Simulation summary

cubic RhRuCrSi (F$\bar{4}$3m, cubic) | r²SCAN | total spin moment: 0.00 μB per formula unit